Calculated properties

Formula & Symmetry & Case & Functional & Result & lab value \\
\hline
orthorhombic Cu$_2$HgTiS$_2$Se$_2$ & Fmm2, orthorhombic & - & DFT-r2SCAN & m$_e$* 0.64 m_e & - \\
tetragonal BaMoO$_4$ & - & Lu incorporated on the Mo sublattice (Lu$_{\mathrm{Mo}}$), 1 out of 4 & HISS & theoretical largest eigenvalue gap in the neighborhood of the Fermi level 1.954 eV; theoretical HOMO-LUMO energy gap ΔE$_{HL}$ 1.392 eV; total magnetization of the cell 3 μB; maximum site-projected spin moment 0.861 μB & undoped BaMoO4 (scheelite, I41/a): optical gap = 4.5 eV (powder, ball-milled 5 h at 500 rpm, crystallite size 24 nm, UV-Vis absorption) \\
tetragonal SrLa$_4$Te$_5$ & I4/mmm, tetragonal & - & r²SCAN+rVV10 & bulk modulus B$_0$ 55 GPa & - \\
Y2Zr3Sn4 & P21/c & - & DFT-r2SCAN & electric field gradient (EFG) V$_{zz}$ at yttrium nuclei -2.18 ×10²¹ V/m²; η$_Q$(Y) 0.67 & - \\
cubic K$_2$S & Fm-3m, cubic & electron transport & HSE06 + spin-orbit coupling & peak τ-scaled power factor σS²/τ at 300 K 2.5 ×10¹⁰ W/(m K² s); peak τ-scaled power factor σS²/τ at 600 K 7.0 ×10¹⁰ W/(m K² s); peak τ-scaled power factor σS²/τ at 900 K 13 ×10¹⁰ W/(m K² s) & - \\
hexagonal Cs$_6$WP$_4$ & P6$_3$mc, hexagonal & - & r²SCAN+rVV10 & average Cs Bader charge 0.71 e; average W Bader charge 1.13 e; average P Bader charge -1.34 e & - \\
tetragonal Pt$_5$ZnTe & P4/mmm, tetragonal & - & DFT-r2SCAN & average Pt Bader charge -0.29 e; average Zn Bader charge 0.83 e; average Te Bader charge 0.62 e & - \\
orthorhombic LaYSe$_3$ & Pnma, orthorhombic & - & r²SCAN+rVV10 & valence-band separation E$_{v1}$ − E$_{v2}$ 0.00 eV & - \\
cubic Cs$_2$RbYF$_6$ & Fm-3m, cubic & - & DFT-r2SCAN & elastic stiffness C11 72.2 GPa; elastic stiffness C12 12.0 GPa; elastic stiffness C44 5.6 GPa & - \\
monoclinic Sc$_4$ZrO & C2/c, monoclinic & - & DFT-r2SCAN & net spin moment 0.0 μ_B/atom & - \\
tetragonal CaCuOSe & P4/nmm, tetragonal & - & PBEsol+DMFT & largest persistent d-electron local moment in the paramagnet 0.005 μB; largest instantaneous d-electron local moment 0.170 μB; mass enhancement m*/m 1.000 & - \\
InSn4Bi4Sb3 & P3m1 & - & r²SCAN+rVV10 & width of the hyperbolic energy window 0.00 eV; chroma in the L*a*b* color space 0.0; L* colour parameter 94; CIELAB red–green component 0.00; b* component in CIE L*a*b* color space 0.0; lowest of the three principal plasma energies 3.92 eV & - \\